crystal & symmetry & system & method & remark & result \\
\hline
Ba5Pd2Au & Fmmm & - & GGA-PBEsol & doubtful: it relaxed to a cell whose proportions differ from the given one's by over 8% & electronic DOS in a window of about ±0.4 eV centered on the Fermi energy 0.728 states/eV per atom \\
In$_{3}$Pd$_{2}$ & P$\bar{3}$m1, No. 164 & tin substitutional on palladium, 1 in every 12 substituted & BEEF-vdW & doubtful & electronic DOS in a window of about ±0.4 eV centered on the Fermi energy 0.273 states/eV per atom \\
Cu3Sn & P63/mmc & Hf substituting for Cu, 1 in 18 & GGA-PBEsol & - & electronic DOS in a window of about ±0.4 eV centered on the Fermi energy 0.293 states/eV per atom \\
Mg$_{2}$Pd$_{4}$YZn & R$\bar{3}$m, No. 166 & - & GGA-PBEsol & - & electronic DOS in a window of about ±0.4 eV centered on the Fermi energy 0.428 states/eV per atom \\
AuCa$_{2}$CuP$_{2}$ & P$\bar{6}$m2, No. 187 & neutral antisite gold on the calcium sublattice, supercell size: 24 atoms & GGA-PBEsol & doubtful: the average over energy may be far from the value at the Fermi level itself, and can even change the other way & electronic DOS in a window of about ±0.4 eV centered on the Fermi energy 0.134 states/eV per atom \\
Hf2Zr4TiVN4 & Imm2 & - & r²SCAN & - & electronic DOS in a window of about ±0.4 eV centered on the Fermi energy 0.479 states/eV per atom; highest Γ-point phonon frequency of the simulation cell 550.3 cm^-1 \\
Co2NiCu & I-4m2 & - & GGA-PBEsol & - & electronic DOS in a window of about ±0.4 eV centered on the Fermi energy 1.142 states/eV per atom; spin polarization P close to the Fermi level -67.04 %; max. atomic spin moment m$_{s}$ 1.706 μB \\
AuSr$_{4}$Zn$_{3}$ & Pmm2, No. 25 & palladium substitutional on gold, 1 in every 4 substituted & GGA-PBEsol & - & electronic DOS in a window of about ±0.4 eV centered on the Fermi energy 0.756 states/eV per atom \\
ordered Sr$_{2}$In$_{0.5}$Ga$_{2.5}$Si & Imm2, No. 44 & - & optB86b-vdW & - & electronic DOS in a window of about ±0.4 eV centered on the Fermi energy 0.400 states/eV per atom \\
As$_{11}$Au$_{3}$Ba$_{6}$Cu$_{9}$Zn & C222, No. 21 & - & LDA & - & electronic DOS in a window of about ±0.4 eV centered on the Fermi energy 0.351 states/eV per atom \\
GaNTi$_{2}$ MAX phase & - & - & r2SCAN+D3(BJ) & - & electronic DOS in a window of about ±0.4 eV centered on the Fermi energy 0.406 states/eV per atom \\
La2PtSe & R-3m & S substituting for Se, 1 in 7 & GGA-PBEsol & - & electronic DOS in a window of about ±0.4 eV centered on the Fermi energy 0.715 states/eV per atom \\
Ti2ZnSn & P4/mmm & - & r²SCAN & - & electronic DOS in a window of about ±0.4 eV centered on the Fermi energy 0.713 states/eV per atom \\
Ga$_{3}$Rh$_{2}$Sr$_{2}$ & C2/m, No. 12 & - & r2SCAN+rVV10 & - & electronic DOS in a window of about ±0.4 eV centered on the Fermi energy 0.414 states/eV per atom \\
TaRu6Al5 & C2/m & - & GGA-PBEsol & - & electronic DOS in a window of about ±0.4 eV centered on the Fermi energy 0.649 states/eV per atom \\